| compound | symmetry | system | functional | remark | result |
|---|---|---|---|---|---|
| YCuPb | #186 | holes | r2SCAN+SOC | The undoped crystal's own electrons and holes change the coefficient by 10 μV/K or more up to 10²⁰ per cm³ at 300 K, up to 10²⁰ at 600 K and up to 10²¹ at 900 K, and the second set's often at heavier doping and lower temperature too. Those values, of which some even have their sign reversed, hang on the overlap, and on giving electrons and holes the same relaxation time. r2SCAN can close a real gap. HSE06 gives these bands no gap | highest power factor over relaxation time (300 K) 0.36 ×10¹⁰ W/(m K² s); highest power factor over relaxation time (600 K) 1.5 ×10¹⁰ W/(m K² s); highest power factor over relaxation time (900 K) 2.1 ×10¹⁰ W/(m K² s) |
| Sc2Ti3Zn2 | #160 | - | DFT (r2SCAN) | - | net magnetic moment 0.02 μB/atom |